First-principles data

At the r2SCAN meta-GGA level, a-Al2O3 with a crystalline Mo3Ni overlayer, with 2 interfacial O atoms per nm² (remark: a learned potential made the glass) shows a vacuum work function of the separated metal slab of 4.727 eV and an unrelaxed W_sep of 2.054 J/m².